{"formula": "monolayer MoSi2N4 on graphite", "xc": "r²SCAN+rVV10 with HSE06 band edges", "remark": "this method failed a lab check: a barrier's change between two contacts, against spectra", "electron barrier [eV]": 0.953, "hole barrier [eV]": 1.42}
{"formula": "BaCuAs", "sg": "P213", "xc": "r²SCAN+rVV10", "electron density of states mass [m_e]": 2.6, "effective density of conduction states at 300 K [per cm³]": 1.1e+20, "distance to the next conduction band [eV]": 0.00, "hole mass [m_e]": 1.0, "hole density of states mass [m_e]": 4.3, "effective density of valence states at 300 K [per cm³]": 2.2e+20}
{"formula": "CuMgF4", "sg": "I4/mcm", "xc": "r²SCAN shifted to the HSE06 gap", "refractive index at long wavelengths": 1.49, "electronic permittivity": 2.22, "refractive index at 589 nm": 1.50, "birefringence at long wavelengths": 0.044, "birefringence at 589 nm": 0.048, "Abbe number": 77}
{"formula": "TcP3", "sg": "No. 62", "xc": "r²SCAN + SOC", "remark": "The undoped crystal's own electrons and holes change the coefficient by 10 μV/K or more up to 10¹⁹ per cm³ at 600 K and up to 10²⁰ at 900 K, and the second set's often at heavier doping and lower temperature too. Those values, of which some even have their sign reversed, hang on the gap, and on giving electrons and holes the same relaxation time. r2SCAN usually makes a gap too narrow. HSE06 gives these bands a gap of 0.90 eV", "undoped Seebeck coefficient (a, 300 K) [μV/K]": 83, "undoped Seebeck coefficient (a, 900 K) [μV/K]": 22, "undoped Seebeck coefficient (b, 300 K) [μV/K]": -285, "undoped Seebeck coefficient (b, 600 K) [μV/K]": -200, "undoped Seebeck coefficient (b, 900 K) [μV/K]": -160}
{"formula": "cavoite (CaV3O7)", "xc": "r²SCAN+U", "largest spin moment within a sphere [μB]": 0.71, "mean spin splitting in the top 1 eV of filled states [eV]": 0.001, "mean spin splitting in the bottom 1 eV of empty states [eV]": 0.003}
{"formula": "Cu2AgAu8", "sg": "No. 65", "xc": "r2SCAN", "states at Fermi level with spin-orbit coupling [per eV per atom]": 0.25}
{"formula": "W2VSe4Te2", "sg": "No. 156", "case": "-3% (0001) biaxial strain", "xc": "rVV10", "remark": "doubtful", "energy relative to the unstrained cell [meV/atom]": 20.06}
{"formula": "Bi2S3", "sg": "No. 166", "case": "positive charge carriers (holes)", "xc": "HSE06 + SOC", "Seebeck coefficient at 900 K (doping 1e+19 per cm³) [μV/K]": 483, "Seebeck coefficient at 900 K (doping 1e+20 per cm³) [μV/K]": 345, "Seebeck coefficient at 900 K (doping 1e+21 per cm³) [μV/K]": 169}
{"formula": "RbHSe", "sg": "No. 11", "xc": "PBEsol", "static dielectric constant": 6}
{"formula": "EuPd2", "sg": "No. 227", "xc": "r2SCAN", "formation energy [eV per atom]": -0.7}
{"formula": "Ca3Ni7Pt2", "sg": "No. 166", "xc": "r2SCAN", "magnetisation [T]": 0.19, "spin polarisation at Fermi level [%]": -51}
{"formula": "Hf4Rh7Ge6", "sg": "No. 229", "xc": "r2SCAN", "interband ε2 (3 eV)": 18, "interband ε2 (5 eV)": 11}